Q: What does r2SCAN+rVV10 give for La6Rh2IrTe3 (space group C2/m, monoclinic)?
A: The unit cell volume (Z = 2) is 716.9 Å³ and the volume per atom is 29.87 Å³.

Task: estimate the r2SCAN meta-GGA result for cubic perovskite lanthanum ferrite.
Answer: unit cell volume 58.95 Å³ and number of formula units Z 1

Task: estimate the GFN1-xTB (tight binding) result for ordered InP0.5As0.5 (space group C2, monoclinic).
Answer: unit cell volume 654.4 Å³ and number of atoms in the cell 24

Task: estimate the HSE06 hybrid DFT result for KSnOF3 (space group Pnma, orthorhombic).
Answer: unit cell volume 788.6 Å³, number of atoms in the cell 48 and volume per atom 16.43 Å³

Task: estimate the MACE-MPA-0 (machine-learned potential) result for TiTa2W3 (space group P2/m, monoclinic).
Answer: unit cell volume (Z = 1) 100.3 Å³

Q: What does r2SCAN+U give for Ca2ZrWO6 (space group P21/c, monoclinic)?
A: The unit cell volume is 250.2 Å³, the number of formula units Z is 2 and the volume per atom is 12.51 Å³.

Task: estimate the r2SCAN+rVV10 result for FeBi (space group P-1).
Answer: unit cell volume (Z = 32) 1523 Å³

Task: estimate the r2SCAN meta-GGA result for Hf2Ru12P7 (space group P-6).
Answer: unit cell volume 289.0 Å³ and number of formula units Z 1

Q: What does r2SCAN+rVV10 give for K2NaGaAs2 (space group Ibam, orthorhombic)?
A: The unit cell volume (Z = 4) is 641.3 Å³ and the volume per atom is 26.72 Å³.

Q: What does SevenNet-l3i5 (machine-learned potential) give for HfZr2Ni3Al3 (space group Amm2)?
A: The unit cell volume (Z = 2) is 286.9 Å³.

Q: What does r2SCAN+rVV10 give for YAl3(BO3)3(OH)3 (space group R3)?
A: The unit cell volume (hexagonal axes, 66 atoms) is 549.8 Å³.

Q: What does r2SCAN+D3(BJ) give for indium selenide chloride (InSeCl) (space group Pmmn, orthorhombic)?
A: The unit cell volume is 155.3 Å³, the number of atoms in the cell is 6 and the volume per atom is 25.88 Å³.

Task: estimate the r2SCAN+rVV10 result for Bi3O2SeSCl (space group P4/nmm, tetragonal).
Answer: unit cell volume (16 atoms) 339.2 Å³

Task: estimate the SevenNet-l3i5 (machine-learned potential) result for Zn2PF (space group P-6m2, hexagonal).
Answer: unit cell volume 69.39 Å³ and number of formula units Z 1

Task: estimate the r2SCAN meta-GGA result for MgGa2SiAs4 (space group I-42m, tetragonal).
Answer: unit cell volume (16 atoms) 369.8 Å³

Task: estimate the HSE06 hybrid DFT result for Cs3La3TeS5 (space group Cm, monoclinic).
Answer: unit cell volume 827.6 Å³ and number of formula units Z 2

Task: estimate the r2SCAN meta-GGA result for TiSiGe (space group Fdd2, orthorhombic).
Answer: unit cell volume (Z = 8) 357.5 Å³

Q: What does r2SCAN+rVV10 give for Eu2IF3 (space group P4/nmm, tetragonal)?
A: The unit cell volume is 251.3 Å³ and the number of atoms in the cell is 12.

Task: estimate the DFT (PBEsol) result for ordered Hf1.5Zr2.5Zn (space group Amm2, orthorhombic).
Answer: unit cell volume (20 atoms) 407.1 Å³

Q: What does LDA+U give for Mg2HfZrN4 (space group P2/m)?
A: The unit cell volume is 87.43 Å³ and the number of atoms in the cell is 8.

Task: estimate the PET-MAD-S 1.6 (machine-learned potential) result for GaScN2 (space group R-3m, rhombohedral).
Answer: unit cell volume (hexagonal axes) 247.3 Å³, number of formula units Z 6 and volume per atom 10.30 Å³

Task: estimate the r2SCAN-L result for TiMoNiAu (space group P4mm).
Answer: unit cell volume 60.31 Å³ and number of atoms in the cell 4

Task: estimate the DFT (PBE) result for InBP2 (space group P-4m2, tetragonal).
Answer: unit cell volume (4 atoms) 72.28 Å³

Q: What does r2SCAN meta-GGA give for NdBO3 (space group Pnma)?
A: The unit cell volume is 234.6 Å³ and the number of atoms in the cell is 20.

Q: What does SG4 give for Al6N3PAs2 (space group P31m, trigonal)?
A: The unit cell volume is 185.2 Å³ and the number of atoms in the cell is 12.

Q: What does r2SCAN+rVV10 give for Cs2Ce2SnS6 (space group C2/m, monoclinic)?
A: The unit cell volume (Z = 2) is 711.7 Å³.

Q: What does HISS give for CoIn2 (space group Fddd, orthorhombic)?
A: The unit cell volume (Z = 16) is 843.6 Å³.

Q: What does SevenNet-l3i5 (machine-learned potential) give for InAl3O6 (space group Cm, monoclinic)?
A: The unit cell volume is 215.4 Å³ and the number of formula units Z is 2.

Q: What does PET-MAD-S 1.6 (machine-learned potential) give for Au3Ge (space group P63/mmc)?
A: The unit cell volume (Z = 2) is 142.4 Å³.

Task: estimate the DFT (PBE) result for Al2PSb (space group P-4m2).
Answer: unit cell volume 100.6 Å³, number of formula units Z 1 and volume per atom 25.15 Å³

Task: estimate the DFT (PBEsol) result for Ir4As4Te3Se (space group R3, rhombohedral).
Answer: unit cell volume (hexagonal axes) 686.8 Å³, number of formula units Z 3 and volume per atom 19.08 Å³

Q: What does DFT (PBE) give for CsCl-type rhodium aluminide?
A: The unit cell volume is 27.04 Å³ and the number of atoms in the cell is 2.